Computed values

Task: estimate the HSE06 result for Be at the Ta position in amorphous O71.43Ta28.57 (mean value for the sites sampled) (remark: this method missed its lab check; a learned potential made the glass).
Answer: E_vert(-2→-3) referenced to the valence band maximum 3.45 eV and vertical (Franck–Condon) -2 → -3 transition level below the CBM 1.43 eV

Task: estimate the HSE06 result for N at an interstitial site in amorphous O66.67Ti33.33 (mean value for the sites sampled) (remark: this method missed its lab check; a learned potential made the glass).
Answer: E_vert(+1→0) referenced to the valence band maximum 3.53 eV, vertical (Franck–Condon) +1 → 0 transition level below the CBM 0.70 eV, E_vert(0→+1) referenced to the valence band maximum 1.02 eV, vertical (Franck–Condon) 0 → +1 transition level below the CBM 3.22 eV, E_vert(0→-1) referenced to the valence band maximum 4.11 eV and vertical (Franck–Condon) 0 → -1 transition level below the CBM 0.12 eV

Q: What does HSE06 give for Co at the W position in amorphous O75W25 (mean value for the sites sampled) (remark: this method missed its lab check; a learned potential made the glass)?
A: The E_vert(0→-1) referenced to the valence band maximum is 3.56 eV, the vertical (Franck–Condon) 0 → -1 transition level below the CBM is 0.20 eV, the E_vert(-1→0) referenced to the valence band maximum is 0.68 eV, the vertical (Franck–Condon) -1 → 0 transition level below the CBM is 3.09 eV, the E_vert(-3→-2) referenced to the valence band maximum is 0.86 eV and the vertical (Franck–Condon) -3 → -2 transition level below the CBM is 2.95 eV.

Task: estimate the HSE06 result for interstitial Cu in amorphous Ga2O3 (mean over sites) (remark: this method missed its lab check; a learned potential made the glass; only 1 of 6 sites gave a value).
Answer: E_vert(+2→+3) referenced to the valence band maximum -0.76 eV, vertical (Franck–Condon) +2 → +3 transition level below the CBM 4.63 eV, E_vert(0→+1) referenced to the valence band maximum 0.73 eV, vertical (Franck–Condon) 0 → +1 transition level below the CBM 2.94 eV, E_vert(0→-1) referenced to the valence band maximum 3.75 eV and vertical (Franck–Condon) 0 → -1 transition level below the CBM -0.07 eV

Q: What does HSE06 give for Cu at an interstitial site in amorphous La40O60 (mean value for the sites sampled) (remark: this method missed its lab check; a learned potential made the glass)?
A: The E_vert(+2→+1) referenced to the valence band maximum is 3.38 eV, the vertical (Franck–Condon) +2 → +1 transition level below the CBM is 1.37 eV, the E_vert(0→+1) referenced to the valence band maximum is 2.33 eV and the vertical (Franck–Condon) 0 → +1 transition level below the CBM is 2.38 eV.

Q: What does HSE06 give for interstitial Au in amorphous InGaZnO4 (mean over sites) (remark: this method missed its lab check; a learned potential made the glass; often inside a band)?
A: The E_vert(+2→+3) referenced to the valence band maximum is -0.23 eV and the vertical (Franck–Condon) +2 → +3 transition level below the CBM is 2.92 eV.

Task: estimate the HSE06 result for Ta on Si's site in amorphous Si4O5N2 (mean over sites) (remark: this method missed its lab check in oxides; a learned potential made the glass; HSE06 spreads holes too much in silica; often inside a band).
Answer: E_vert(0→-1) referenced to the valence band maximum 5.77 eV and vertical (Franck–Condon) 0 → -1 transition level below the CBM -0.32 eV

Task: estimate the HSE06 result for Re on Ge's site in amorphous GeO2 (mean over sites) (remark: this method missed its lab check; a learned potential made the glass).
Answer: E_vert(0→+1) referenced to the valence band maximum 1.67 eV, vertical (Franck–Condon) 0 → +1 transition level below the CBM 3.56 eV, E_vert(0→-1) referenced to the valence band maximum 5.49 eV, vertical (Franck–Condon) 0 → -1 transition level below the CBM -0.22 eV, E_vert(-1→0) referenced to the valence band maximum 2.99 eV and vertical (Franck–Condon) -1 → 0 transition level below the CBM 2.25 eV

Q: What does HSE06 give for Mg at the Al position in amorphous Al50N50 (mean value for the sites sampled) (remark: this method missed its lab check in oxides; a learned potential made the glass; only 1 of 6 sites gave a value)?
A: The E_vert(-1→0) referenced to the valence band maximum is -0.05 eV and the vertical (Franck–Condon) -1 → 0 transition level below the CBM is 3.52 eV.

Q: What does HSE06 give for interstitial O in amorphous HfAl2O5 (mean over sites) (remark: this method missed its lab check; a learned potential made the glass; only 3 of 6 sites gave a value)?
A: The E_vert(+1→0) referenced to the valence band maximum is 3.39 eV and the vertical (Franck–Condon) +1 → 0 transition level below the CBM is 2.47 eV.

Q: What does HSE06 give for Ta on Y's site in amorphous Y2O3 (mean over sites) (remark: this method missed its lab check; a learned potential made the glass; only 2 of 5 sites gave a value)?
A: The E_vert(+2→+1) referenced to the valence band maximum is 5.34 eV, the vertical (Franck–Condon) +2 → +1 transition level below the CBM is -0.06 eV, the E_vert(0→-1) referenced to the valence band maximum is 5.48 eV and the vertical (Franck–Condon) 0 → -1 transition level below the CBM is -0.17 eV.

Q: What does HSE06 give for P on O's site in amorphous ZrO2 (mean over sites) (remark: this method missed its lab check; a learned potential made the glass; only 2 of 6 sites gave a value)?
A: The E_vert(+1→0) referenced to the valence band maximum is 5.13 eV and the vertical (Franck–Condon) +1 → 0 transition level below the CBM is 0.17 eV.